Calculated properties

Mn4GaSe8 (F-43m) was studied in r2SCAN with spin–orbit coupling, where its spin magnetization equals 0.61 T. ZnCo4Mn (C2/m) was studied in r2SCAN with spin–orbit coupling, where its spin magnetization equals 1.76 T. ZnNi6V (P4/mmm) was studied in r2SCAN with spin–orbit coupling, where its spin magnetization equals 0.07 T. Pt6Co2Fe (Fmmm) was studied in r2SCAN with spin–orbit coupling, where its spin magnetization equals 0.84 T. FeTaTi4 (C2/m) was studied in r2SCAN with spin–orbit coupling, where its spin magnetization equals 0.06 T. cobaltic sulfide (R-3) was studied in r2SCAN with spin–orbit coupling, where its spin magnetization equals 0.18 T. Within r2SCAN with spin–orbit coupling, Ru6V5Ti (Immm) is found to have a spin magnetization of 0.27 T. Within r2SCAN with spin–orbit coupling, GdBa2SbO6 (R-3) is found to have a spin magnetization of 0.53 T.